DFT results

- CsRbThGeS4 (P2/m): HSE06 unit-cell volume (Z = 1) 234.1 Å³, volume per atom 29.27 Å³
- Cd3PSb (Pmm2, orthorhombic): PBEsol unit-cell volume (5 atoms) 131.4 Å³, volume per atom 26.27 Å³
- CaKCO3F (P-6m2, hexagonal): PBE unit-cell volume 104.2 Å³, number of atoms in the cell 7, volume per atom 14.88 Å³
- MgVF6 (Fm-3m): MACE-MPA-0 (machine-learned potential) unit-cell volume (Z = 4) 476.5 Å³